PBEsol+U gives triclinic AgBiFe$_{2}$O$_{6}$(O$_{2}$) (P1) (remark: signs depend on the cell's orientation) a piezoelectric coefficient e31 of 0.26 C/m2, a piezoelectric coefficient e32 of -0.08 C/m2, a piezoelectric coefficient e33 of -0.01 C/m2, a piezoelectric coefficient e34 of 0.08 C/m2, a piezoelectric coefficient e35 of 0.11 C/m2 and a piezoelectric coefficient e36 of 0.53 C/m2.
r2SCAN+rVV10 and r2SCAN gives orthorhombic Ba$_{2}$SnSb$_{2}$ (Cmc2$_{1}$) (remark: signs depend on the cell's orientation) a piezoelectric coefficient e15 of -0.27 C/m2, a piezoelectric coefficient e24 of -0.28 C/m2, a piezoelectric coefficient e31 of -0.24 C/m2, a piezoelectric coefficient e32 of -0.08 C/m2 and a piezoelectric coefficient e33 of 0.28 C/m2.
r2SCAN predicts that triclinic Ge$_{7}$Si$_{25}$ (P1) (remark: signs depend on the cell's orientation) has a piezoelectric coefficient e11 of 0.00 C/m2, a piezoelectric coefficient e12 of 0.00 C/m2, a piezoelectric coefficient e13 of 0.00 C/m2, a piezoelectric coefficient e14 of 0.00 C/m2, a piezoelectric coefficient e15 of 0.00 C/m2 and a piezoelectric coefficient e16 of 0.00 C/m2.
r2SCAN+U and HSE06 predicts that MgNiF4 (I41md) (remark: signs depend on the cell's orientation) has a piezoelectric coefficient e15 of 0.01 C/m2, a piezoelectric coefficient e31 of -0.01 C/m2 and a piezoelectric coefficient e33 of 0.00 C/m2.
r2SCAN+rVV10 and r2SCAN predicts that MgAl2Te3Se (P1) (remark: signs depend on the cell's orientation) has a piezoelectric coefficient e21 of 0.00 C/m2, a piezoelectric coefficient e22 of 0.03 C/m2, a piezoelectric coefficient e23 of 0.02 C/m2, a piezoelectric coefficient e24 of -0.02 C/m2, a piezoelectric coefficient e25 of -0.11 C/m2 and a piezoelectric coefficient e26 of 0.00 C/m2.
r2SCAN and HSE06 predicts that Ca2Ru2O7 (Ima2) (remark: signs depend on the cell's orientation) has a piezoelectric coefficient e15 of 0.34 C/m2, a piezoelectric coefficient e24 of 0.13 C/m2, a piezoelectric coefficient e31 of 0.34 C/m2, a piezoelectric coefficient e32 of -0.05 C/m2 and a piezoelectric coefficient e33 of 0.57 C/m2.